DFT results

DFT-r2SCAN gives Ca3Al2Si3O12 garnet an Al 3p electron count per atom (filled states) of 0.7, an occupied Al 3p band center relative to the valence band maximum of -4.18 eV, a Si 3p electron count per atom (filled states) of 0.9, an occupied Si 3p band center relative to the valence band maximum of -3.96 eV, an O 2p electron count per atom (filled states) of 5.2 and an occupied O 2p band center relative to the valence band maximum of -2.22 eV.

DFT-r2SCAN gives CsIrP4O12 in P2_1, no. 4 an E_hull of 0.0 meV atom⁻¹, a cohesive energy of 5.17 eV/atom, a crystallographic density Dx of 4.12 g cm⁻³ and a DFT+SOC formation energy of -2.096 eV/atom.

r2SCAN + SOC gives VCo2Al3 in P4/mmm, no. 123 a mL(V) with spins along the c direction of -0.017 μ_B and a vanadium orbital moment m_orb for S ∥ a of -0.020 μ_B.

DFT-HSE06 predicts that substitutional Zr on the Lu site in Lu6Ge4O17 in P2/c, no. 13 (site 4g at 0.33 0.41 0.69) has an ε(+/-) − Ev of 4.37 eV and an Ec − ε(+/-) of 1.01 eV.

DFT-r2SCAN gives ScMnCo4 in F-43m, no. 216 a mean net atomic charge of Sc from Bader analysis of 1.54 e, a mean net atomic charge of Mn from Bader analysis of 0.43 e and a mean net atomic charge of Co from Bader analysis of -0.49 e.

HSE06 + SOC gives the AlGaAs (Al content 62.5%)/Ge heterojunction (substrate: GaAs(110)) (remark: this method failed a lab check: barrier for electrons) an electron barrier from Al0.625Ga0.375As into Ge of -0.245 eV.

r2SCAN with HSE06 band edges gives N on O's site in Pb(OH)I in Pnma a free-to-bound emission linewidth at 300 K (electron capture in charge state 0) of 0.44 eV.

DFT-r2SCAN predicts that Sr2ZnGa3 in Fmmm, no. 69 has a mean net atomic charge of Sr from Bader analysis of 1.38 e, a mean net atomic charge of Zn from Bader analysis of -0.52 e and a mean net atomic charge of Ga from Bader analysis of -0.75 e.

DFT-r2SCAN predicts that BiNi2SnO6 in R3, no. 146 has a net magnetization of 0.00 Bohr magnetons per atom.

DFT-r2SCAN gives ScZr2SnC in P4/mmm a ρλ figure of merit along the worst transport axis of 17.0 ×10⁻¹⁶ Ω m².

r2SCAN+D3(BJ) predicts that TeO2 in P42/mbc has a frequency of the highest optical mode at Γ in the computed cell of 809.1 1/cm.

DFT-r2SCAN predicts that Ag6SiF12 in R-3, no. 148 (remark: the magnetic order is undecided) has a maximum magnetic moment on an individual atom of 0.22 μ_B, a saturation magnetic polarisation Js of 0.09 T, an absolute spin polarisation at the Fermi level of 100 % and a ferromagnetic stabilization energy relative to the lowest competing magnetic order of 4 meV per magnetic atom.

PET-OMat-S (machine-learned potential) predicts that Sr2PtZn in R3m, no. 160 has a lowest optical phonon frequency at Γ (imaginary shown as negative) of 81.43 1/cm.

r2SCAN+U gives Ruddlesden-Popper Sr3Fe2O6 in I4/mmm (at 600 K) a 50% thermal conductivity accumulation frequency of 75 1/cm and a 90% thermal conductivity accumulation frequency of 353 1/cm.

r2SCAN+rVV10 gives Ba2CuNpS5 in Cmc2_1, no. 36 a mean Ba Bader volume of 25.8 Å3, a mean Cu Bader volume of 13.4 Å3, a mean Np Bader volume of 18.6 Å3 and a mean S Bader volume of 28.8 Å3.

DFT-r2SCAN gives Ca2Pt3ZnAl4 in P-4m2, no. 115 an interband contribution to ε2 at 3 eV of 5.1 and an interband contribution to ε2 at 5 eV of 6.7.